PET-OMAD-S (machine-learned potential) gives MoW$_2$N$_3$ (P3m1) a unit cell volume (12 atoms) of 137.9 Å³ and a volume per atom of 11.49 Å³.